PBEsol predicts that CsIF2 (space group P63/mmc) (remark: without LO-TO splitting) has a highest optical phonon frequency at Γ of 463 cm-1. r2SCAN predicts that Ru2LaB6 (space group Immm, No. 71) has a bulk resistivity times mean free path along the axis where the product is largest of 21.9 ×10⁻¹⁶ Ω m². r2SCAN predicts that BeAlSiO5H (space group P21/c, No. 14) has an elastic stiffness constant C11 of 298 GPa, an elastic stiffness constant C12 of 87.4 GPa, an elastic stiffness constant C13 of 105 GPa, an elastic stiffness constant C33 of 327 GPa, an elastic stiffness constant C44 of 108 GPa and an elastic stiffness constant C66 of 82.9 GPa. r2SCAN predicts that palladium substituting for indium in InP (substituted fraction x = 1/16) (remark: doubtful: the moment doesn't fit the electron count, so bands are partly filled on this k-mesh) has a M_tot per cell of 1.889 μ_B and a largest on-site spin moment of 0.572 μ_B. r2SCAN gives CrB-type TaB a phonon energy at which the cumulative resistivity at 77 K reaches 50% of its total of 21 meV. r²SCAN+U+rVV10 gives Mn3Cs2Br8 (space group C2/m, No. 12) an electron band mass of 0.46 m_0. r2SCAN predicts that lead substituting for antimony in Al2Zr5Sb (space group Fmmm, No. 69) (substituted fraction x = 1/4) has a density of states N(E) averaged over approximately EF ± 0.4 eV of 1.064 states/eV per atom. r2SCAN predicts that IrRuCo (space group Imm2, No. 44) has a density of states at the Fermi level of 1.02 per eV per atom. r2SCAN gives SnZnZr4C2 (space group P-6m2, No. 187) a density of states at the Fermi level with spin-orbit coupling of 0.48 per eV per atom. r²SCAN0 gives γ′-Fe4N (space group Pm-3m, No. 221) a cell length a of 3.813 Å. Experimentally, Fe4N (Pm-3m) has a = 3.795 Å (antiperovskite, bulk). HSE06 + spin-orbit coupling predicts that arsenopyrite-type IrN2 has an intrinsic electrical conductivity divided by the relaxation time at 600 K of 0.00033 ×10¹⁸ per Ω m s and an intrinsic electrical conductivity divided by the relaxation time at 900 K of 0.023 ×10¹⁸ per Ω m s. r²SCAN+rVV10 predicts that trigonal Si3N4(10-10)/orthorhombic perovskite YScO3(100), fit 2 has a work of separation per unit area of 3.58 J m⁻², a minimum distance across the interface d_min of 1.64 Å and an interface dipole barrier of 3.01 eV. r2SCAN predicts that a self-trapped hole in RuSbS (space group P21/c) (remark: no self-trapped carrier was found) has a trapping energy of 0.00 eV. r2SCAN predicts that AgIO3 (space group R3m) (remark: doubtful: two programs disagree under PBEsol) has a hole effective mass mh* harmonically averaged over directions of 0.702 m_0. HSE06 predicts that arsenic substituting for germanium (5-fold site) in RuLaGe3 (space group I4mm, No. 107) (substituted fraction x = 1/15) has a density of states N(E) averaged over approximately EF ± 0.4 eV of 0.304 states/eV per atom. r²SCAN+U predicts that ZrFeF6 (space group P-1, No. 2) has an effective mass of holes in the [10−1] direction of 11 m_0.